Calculated properties

* Ba3InRu2O9 (P63/mmc), (0001) surface, ending in half a plane of In over 3 O, from the bulk band edges: DFT-HSE06 surface ionization energy 5.53 eV
* tetragonal Zr3Ga2 (P4/mbm): DFT-r2SCAN incompressibility 116 GPa
* monoclinic Tl2UO2Cl4 (C2/m): r2SCAN+rVV10 mean Bader charge on thallium atoms 0.80 e, mean Bader charge on uranium atoms 2.87 e, mean Bader charge on oxygen atoms -0.92 e, mean Bader charge on chlorine atoms -0.65 e
* monoclinic Sr2MnN2 (C2/m): DFT-r2SCAN incompressibility 66 GPa
* orthorhombic Mg2Al4Si5O18 (Cccm): DFT-r2SCAN one-dimensional r.m.s. amplitude of vibration of magnesium atoms at 298 K 0.076 Å, one-dimensional r.m.s. amplitude of vibration of aluminum atoms at 298 K 0.070 Å, one-dimensional r.m.s. amplitude of vibration of silicon atoms at 298 K 0.065 Å, one-dimensional r.m.s. amplitude of vibration of oxygen atoms at 298 K 0.091 Å
* orthorhombic Mn2CoGa (Imm2), at 300 K: DFT-r2SCAN (remark: metallic, and in good metals electrons carry most of the heat; the lattice part leaves out scattering by electrons, so may be too high) intragranular κ_lat along the a axis (grain size 100 nm) 13 W/(m·K), lattice contribution to the thermal conductivity along b within one grain of size 100 nm 12 W/(m·K), c-axis lattice thermal conductivity of a single 100 nm grain 9.9 W/(m·K)
* tetragonal CaMgIn (P4/nmm): DFT-r2SCAN real part ε_1 of the complex permittivity for 633 nm light -15, imaginary part of the dielectric constant at a wavelength of 633 nm 23
* AgInS2 (P3m1): DFT-r2SCAN modulus of rigidity 17 GPa, modulus of elasticity 47 GPa
* tetragonal Y3Cu2B2N3 (I4/mmm): DFT-r2SCAN mean Bader atomic volume of yttrium 13.0 Å^3, mean Bader atomic volume of copper 12.2 Å^3, mean Bader atomic volume of boron 7.5 Å^3, mean Bader atomic volume of nitrogen 15.1 Å^3
* Zr6TiSb2 (P-62m): DFT-r2SCAN mean atomic volume 22.4 A^3/atom
* orthorhombic Ag3GaAl2 (Pmmn): DFT-r2SCAN L* value 88, CIELAB a* -1, CIELAB b* -2, CIELAB chroma 2
* rhombohedral Sn4Bi3 (R-3m): r2SCAN+rVV10 nearest-neighbour bond length d(Sn–Bi) 3.08 Å
* monoclinic SrPdPtBi2 (P21/m): r2SCAN+rVV10 principal component of the electric field gradient at the strontium site 1.58 ×10²¹ V/m², quadrupole asymmetry parameter for strontium 0.29, absolute value of the nuclear quadrupole coupling constant of strontium 11.6 MHz, highest NQR transition frequency for Sr 1.92 MHz, principal component of the electric field gradient at the palladium site -2.64 ×10²¹ V/m², quadrupole asymmetry parameter for palladium 0.60
* orthorhombic YAgSi2 (Cmcm): DFT-r2SCAN spectral reflectance R(λ) at 450 nm 50 %, spectral reflectance R(λ) at 550 nm 51 %, spectral reflectance R(λ) at 633 nm 52 %, spectral reflectance R(λ) at 650 nm 52 %
* hexagonal InGaO3 (P63/mmc), B substituting for Ga, 1 in 6: DSH (remark: doubtful) calculated widest DOS gap near the Fermi level E_F 3.684 eV [lab value: undoped InGaO3 (β-Ga2O3 type, C2/m): band gap 3.3 eV (approximate)]
* pyrochlore Lu2V2O7, bands: r2scan, kelvin: 600: r2SCAN+DMFT on the frontier bands at 600 K, paramagnetic band gap in the paramagnetic state (frontier-band DMFT) 2.0 eV, persistent local magnetic moment along one axis in the paramagnetic state (frontier-band DMFT) 1 μB